Crystal, System, Method, Remark, (+2/0) defect level above the top of the valence band [eV], (+2/0) defect level below the bottom of the conduction band [eV]
wurtzite-kesterite Ag2ZnSiS4, silicon antisite on the zinc site, HSE, further charges may be stable, 1.47, 1.49